r2SCAN with the coupling to phonons predicts that Zr4Al5 (#139) has a r2SCAN electronic specific heat coefficient γ, including any spin-orbit correction of 20.90 mJ/(mol K²).
r2SCAN with the coupling to phonons predicts that Sc4SiS2 (#36) (spin-orbit: if heavy) has a r2SCAN electronic specific heat coefficient γ, including any spin-orbit correction of 14.86 mJ/(mol K²).
Eliashberg theory (on r2SCAN's linear response, with PBEsol's spin-orbit correction) predicts that TaW7 (P4/mmm) has a r2SCAN electronic specific heat coefficient γ, including any spin-orbit correction of 6.91 mJ/(mol K²), a superconducting transition temperature from anisotropic Eliashberg theory in r2SCAN, including any correction for spin-orbit coupling of 0.0 K, a λep of 0.18, a superconducting critical temperature Tc from the isotropic Eliashberg equations of 0.0 K, a λ⟨ω²⟩ (r2SCAN, with any SOC correction) of 74 meV² and an α²F-weighted log-average phonon energy from r2SCAN, including any correction for SOC of 18.8 meV.
Eliashberg theory (on r2SCAN's linear response, with PBEsol's spin-orbit correction) predicts that Ba2TaNb4O9 (#123) has a r2SCAN electronic specific heat coefficient γ, including any spin-orbit correction of 6.25 mJ/(mol K²), a superconducting transition temperature from anisotropic Eliashberg theory in r2SCAN, including any correction for spin-orbit coupling of 1.8 K, a r2SCAN electron-phonon coupling constant λ including any spin-orbit correction of 0.22, an isotropic Eliashberg Tc (r2SCAN, SOC-corrected where applicable) of 0.0 K, a product λ⟨ω²⟩ of EPC constant and mean square phonon frequency of 373 meV² and an α²F-weighted log-average phonon energy from r2SCAN, including any correction for SOC of 32.5 meV.
r2SCAN with the coupling to phonons gives CaRu6P4 (#187) a r2SCAN electronic specific heat coefficient γ, including any spin-orbit correction of 13.71 mJ/(mol K²).
r2SCAN with the coupling to phonons gives BeAl4 (#87) (spin-orbit: if heavy) a r2SCAN electronic specific heat coefficient γ, including any spin-orbit correction of 6.28 mJ/(mol K²).
r2SCAN with the coupling to phonons gives HoRu2Si2 (#139) a r2SCAN electronic specific heat coefficient γ, including any spin-orbit correction of 6.23 mJ/(mol K²).
r2SCAN with the coupling to phonons predicts that LaRhCd3 (P21/m) has a r2SCAN electronic specific heat coefficient γ, including any spin-orbit correction of 6.35 mJ/(mol K²).
r2SCAN with the coupling to phonons predicts that Y2ZrPd3Al3 (#38) has a r2SCAN electronic specific heat coefficient γ, including any spin-orbit correction of 21.74 mJ/(mol K²).
r2SCAN with the coupling to phonons gives Mg8In (#139) a r2SCAN electronic specific heat coefficient γ, including any spin-orbit correction of 10.12 mJ/(mol K²).
r2SCAN with the coupling to phonons gives YZrB4 (P6/mmm) (spin-orbit: if heavy) a r2SCAN electronic specific heat coefficient γ, including any spin-orbit correction of 4.09 mJ/(mol K²).
r2SCAN with the coupling to phonons predicts that Ba2MgIn3 (#8) has a r2SCAN electronic specific heat coefficient γ, including any spin-orbit correction of 8.89 mJ/(mol K²).
Eliashberg theory (on r2SCAN's linear response, with PBEsol's spin-orbit correction) predicts that Ra3SbO (#221) has a r2SCAN electronic specific heat coefficient γ, including any spin-orbit correction of 8.93 mJ/(mol K²), a superconducting transition temperature from anisotropic Eliashberg theory in r2SCAN, including any correction for spin-orbit coupling of 0.3 K, a λep of 0.45, a superconducting critical temperature Tc from the isotropic Eliashberg equations of 0.3 K, a clean-limit London penetration depth (r2SCAN, with any spin-orbit correction) of 67 nm and a clean-limit coherence length (r2SCAN, with any SOC correction) of 2016 nm.
r2SCAN with the coupling to phonons predicts that ZrTiN2 (#123) has a r2SCAN electronic specific heat coefficient γ, including any spin-orbit correction of 8.03 mJ/(mol K²).
Eliashberg theory (on r2SCAN's linear response, with PBEsol's spin-orbit correction) predicts that HfZn2Al (P4/mmm) has a r2SCAN electronic specific heat coefficient γ, including any spin-orbit correction of 3.14 mJ/(mol K²), a superconducting transition temperature from anisotropic Eliashberg theory in r2SCAN, including any correction for spin-orbit coupling of 0.0 K, a λep of 0.23, an isotropic Eliashberg Tc (r2SCAN, SOC-corrected where applicable) of 0.0 K, a λ⟨ω²⟩ (r2SCAN, with any SOC correction) of 88 meV² and a logarithmic average phonon frequency ω_log of 16.2 meV.
r2SCAN with the coupling to phonons predicts that Sc3ZrC3O (#47) has a r2SCAN electronic specific heat coefficient γ, including any spin-orbit correction of 8.10 mJ/(mol K²).
r2SCAN with the coupling to phonons gives NaScRh2 (#225) (spin-orbit: if heavy) a r2SCAN electronic specific heat coefficient γ, including any spin-orbit correction of 5.34 mJ/(mol K²).
r2SCAN with the coupling to phonons predicts that Sc2Nb3Ge3 (Amm2) has a r2SCAN electronic specific heat coefficient γ, including any spin-orbit correction of 11.27 mJ/(mol K²).